Simulation summary

baddeleyite-type hafnium oxide, C at the O position next to an O monovacancy (C$_{O}$–V$_{O}$); HSE06; (0/+4) defect level above the top of the valence band: 2.48 eV; (0/+4) defect level below the bottom of the conduction band: 3.20 eV; (-1/0) defect level above the top of the valence band: 4.53 eV; (-1/0) defect level below the bottom of the conduction band: 1.16 eV; (-2/-1) defect level above the top of the valence band: 4.83 eV; (-2/-1) defect level below the bottom of the conduction band: 0.86 eV
4H-silicon carbide (P6$_{3}$mc, hexagonal), Ge at the Si position next to H at an interstitial site (Ge$_{Si}$–H$_{i}$); HSE06; (-1/+1) defect level above the top of the valence band: 1.81 eV; (-1/+1) defect level below the bottom of the conduction band: 1.33 eV
Al$_{2}$Sn(BO$_{3}$)$_{2}$F$_{2}$ (I4$_{1}$/amd, tetragonal), antisite O on the F sublattice (O$_{F}$); HSE06 (remark: further charges may be stable); (-1/0) defect level above the top of the valence band: 1.49 eV; (-1/0) defect level below the bottom of the conduction band: 3.84 eV
IrSbAs (P2$_{1}$/c, monoclinic), As monovacancy (V$_{As}$); r2SCAN with HSE06 band edges (remark: further charges may be stable); (-1/0) defect level above the top of the valence band: 0.14 eV; (-1/0) defect level below the bottom of the conduction band: 1.14 eV
Ba$_{2}$GaGeN (P2$_{1}$/m, monoclinic), H at an interstitial site (H$_{i}$); r2SCAN+rVV10 with HSE06 band edges; (0/+1) defect level above the top of the valence band: 0.37 eV; (0/+1) defect level below the bottom of the conduction band: 0.01 eV
RbZnBe3F9 (P-6c2), F vacancy, site 12l at 0.08 0.42 0.12; DD-RSH-CAM; (0/+1) defect level above the top of the valence band: 10.53 eV; (0/+1) defect level below the bottom of the conduction band: 3.55 eV; (-1/0) defect level above the top of the valence band: 10.71 eV; (-1/0) defect level below the bottom of the conduction band: 3.37 eV
Ti$_{2}$Pt$_{2}$SnSi (Pm, monoclinic), N at the Si position (N$_{Si}$), 1a site at (0.25, 0, 0.24); r2SCAN with HSE06 band edges (remark: further charges may be stable); (-2/-1) defect level above the top of the valence band: 0.74 eV; (-2/-1) defect level below the bottom of the conduction band: 0.70 eV; (-3/-2) defect level above the top of the valence band: 1.05 eV; (-3/-2) defect level below the bottom of the conduction band: 0.38 eV
Cu$_{2}$MgSiSeS$_{3}$ (Cm, monoclinic), Si monovacancy (V$_{Si}$); HSE06; (+1/+2) defect level above the top of the valence band: 0.47 eV; (+1/+2) defect level below the bottom of the conduction band: 2.21 eV; (-2/-1) defect level above the top of the valence band: 1.38 eV; (-2/-1) defect level below the bottom of the conduction band: 1.30 eV; (-3/-2) defect level above the top of the valence band: 1.91 eV; (-3/-2) defect level below the bottom of the conduction band: 0.78 eV
Sc2Mo3O12 (Pbcn), N on O's site, site 8d at 0.03 0.32 0.42; r2SCAN with HSE06 band edges; (-1/0) defect level above the top of the valence band: 2.40 eV; (-1/0) defect level below the bottom of the conduction band: 2.74 eV
HgCd$_{3}$Te$_{4}$ (I-42m, tetragonal), Cd self-interstitial (Cd$_{i}$); r2SCAN+rVV10 with HSE06 band edges (remark: further charges may be stable); (+1/+2) defect level above the top of the valence band: 1.12 eV; (+1/+2) defect level below the bottom of the conduction band: 0.03 eV; (0/+1) defect level above the top of the valence band: 1.14 eV; (0/+1) defect level below the bottom of the conduction band: 0.01 eV
BaSr2As2 (P-3m1), interstitial H; r2SCAN+rVV10 with HSE06 band edges; (-1/+1) defect level above the top of the valence band: 1.01 eV; (-1/+1) defect level below the bottom of the conduction band: 1.01 eV
AgMg$_{2}$GaS$_{4}$ (I-42m, tetragonal), H at an interstitial site (H$_{i}$); r2SCAN with HSE06 band edges; (-1/+1) defect level above the top of the valence band: 2.17 eV; (-1/+1) defect level below the bottom of the conduction band: 1.10 eV
wurtzite AlN (P63mc), Ti on Al's site next to Zn on Al's site; r²SCAN; (0/+1) defect level above the top of the valence band: 0.06 eV; (-1/0) defect level above the top of the valence band: 3.78 eV
β-germanium diselenide (P2$_{1}$/c, monoclinic), antisite Se on the Ge sublattice (Se$_{Ge}$), 4e (0.16, 0.5, 0.3); DD-RSH-CAM; (0/+2) defect level above the top of the valence band: 1.05 eV; (0/+2) defect level below the bottom of the conduction band: 2.20 eV; (-1/0) defect level above the top of the valence band: 2.31 eV; (-1/0) defect level below the bottom of the conduction band: 0.94 eV; (-2/-1) defect level above the top of the valence band: 2.37 eV; (-2/-1) defect level below the bottom of the conduction band: 0.88 eV
PbAs$_{2}$O$_{6}$ (P-31m, trigonal), As self-interstitial (As$_{i}$); r2SCAN with HSE06 band edges; (+1/+3) defect level above the top of the valence band: 1.47 eV; (+1/+3) defect level below the bottom of the conduction band: 2.39 eV; (0/+1) defect level above the top of the valence band: 2.28 eV; (0/+1) defect level below the bottom of the conduction band: 1.58 eV; (-1/0) defect level above the top of the valence band: 2.83 eV; (-1/0) defect level below the bottom of the conduction band: 1.03 eV
AgIn$_{2}$AsS$_{2}$ (I-4m2, tetragonal), antisite S on the As sublattice (S$_{As}$); r2SCAN+rVV10 with HSE06 band edges; (0/+1) defect level above the top of the valence band: 0.79 eV; (0/+1) defect level below the bottom of the conduction band: 0.01 eV
Lu2WO6 (P212121), C on O's site, site 4a at 0.18 0.64 0.82; r2SCAN with HSE06 band edges (remark: further charges may be stable); (+1/+4) defect level above the top of the valence band: 2.66 eV; (+1/+4) defect level below the bottom of the conduction band: 2.30 eV
BaZn(BO$_{3}$)F (P-6, hexagonal), K at the Ba position (K$_{Ba}$); DD-RSH-CAM (remark: further charges may be stable); (-1/0) defect level above the top of the valence band: 1.97 eV; (-1/0) defect level below the bottom of the conduction band: 5.78 eV
Y3Au3Sb4 (I-43d), interstitial H; r2SCAN with HSE06 band edges; (0/+1) defect level above the top of the valence band: 0.96 eV; (0/+1) defect level below the bottom of the conduction band: 0.01 eV
B$_{2}$CS (I-42d, tetragonal), antisite C on the S sublattice (C$_{S}$); HSE06 (remark: further charges may be stable); (-1/0) defect level above the top of the valence band: 0.46 eV; (-1/0) defect level below the bottom of the conduction band: 1.76 eV; (-2/-1) defect level above the top of the valence band: 0.59 eV; (-2/-1) defect level below the bottom of the conduction band: 1.63 eV
PtS (P42/m), Cl on S's site; DD-RSH-CAM; (0/+1) defect level above the top of the valence band: 1.14 eV; (0/+1) defect level below the bottom of the conduction band: 0.04 eV
CuBS2 (I-42d), Cu vacancy; HSE06; (-1/0) defect level above the top of the valence band: 0.13 eV; (-1/0) defect level below the bottom of the conduction band: 2.64 eV
BaZn(CO$_{3}$)F$_{2}$ (P6$_{3}$/m, hexagonal), K at the Ba position (K$_{Ba}$); DD-RSH-CAM (remark: further charges may be stable); (-1/0) defect level above the top of the valence band: 2.11 eV; (-1/0) defect level below the bottom of the conduction band: 7.77 eV
SrGa2Si2O8 (C2/c), interstitial H; r2SCAN with HSE06 band edges; (-1/+1) defect level above the top of the valence band: 4.00 eV; (-1/+1) defect level below the bottom of the conduction band: 1.86 eV
BN (P63/mmc), N on B's site; r2SCAN+rVV10 with HSE06 band edges (remark: further charges may be stable; The perfect crystal gains by a distortion that a defect or a carrier set off in another calculation, so it is probably unstable at 0 K, and these numbers are for the undistorted form); (0/+1) defect level above the top of the valence band: 1.39 eV; (0/+1) defect level below the bottom of the conduction band: 3.38 eV
C-type scandium oxide, Si at the Sc position next to an O monovacancy (Si$_{Sc}$–V$_{O}$); HSE06; (+2/+3) defect level above the top of the valence band: 3.71 eV; (+2/+3) defect level below the bottom of the conduction band: 1.99 eV; (+1/+2) defect level above the top of the valence band: 4.11 eV; (+1/+2) defect level below the bottom of the conduction band: 1.59 eV; (-1/+1) defect level above the top of the valence band: 4.76 eV; (-1/+1) defect level below the bottom of the conduction band: 0.94 eV
ZrOTe (P4/nmm, tetragonal), F at the Te position (F$_{Te}$); r2SCAN+rVV10 with HSE06 band edges (remark: further charges may be stable); (0/+1) defect level above the top of the valence band: 1.25 eV; (0/+1) defect level below the bottom of the conduction band: 0.04 eV
amorphous La$_{2}$Si$_{2}$O$_{7}$, P at the La position (P$_{La}$), averaged over sites; HSE06 (remark: this method failed its lab check; a learned potential made the glass); (0/+2) defect level above the top of the valence band: 3.16 eV; (0/+2) defect level below the bottom of the conduction band: 2.67 eV
Ag2O3 (Fdd2), O vacancy, site 16b at 0.02 0.33 0.12; r2SCAN with HSE06 band edges (remark: further charges may be stable); (+1/+2) defect level above the top of the valence band: 0.90 eV; (+1/+2) defect level below the bottom of the conduction band: 0.85 eV
digallium pentatelluride (Ga$_{2}$Te$_{5}$) (Cmc2$_{1}$, orthorhombic), F at the Te position (F$_{Te}$), 4a site at (0, 0.14, 0.57); HSE06; (-1/+1) defect level above the top of the valence band: 0.89 eV; (-1/+1) defect level below the bottom of the conduction band: 0.35 eV
β-Si3N4 (P63/m), C on N's site next to a vacancy of N; r²SCAN; (0/+2) defect level above the top of the valence band: 0.47 eV; (-1/0) defect level above the top of the valence band: 2.85 eV; (-2/-1) defect level above the top of the valence band: 3.20 eV; (-3/-2) defect level above the top of the valence band: 4.90 eV
La6WO12 (R-3), Mg on La's site; HSE06; (+1/+2) defect level above the top of the valence band: 0.76 eV; (+1/+2) defect level below the bottom of the conduction band: 3.81 eV; (-1/+1) defect level above the top of the valence band: 1.41 eV; (-1/+1) defect level below the bottom of the conduction band: 3.16 eV